Computed values

r2SCAN predicts that Cs2YF5 [P4/mmm] has a formation enthalpy of -3.67 eV atom⁻¹.
r²SCAN+rVV10 predicts that UPTe [I4/mmm] has a formation enthalpy of -1.00 eV atom⁻¹.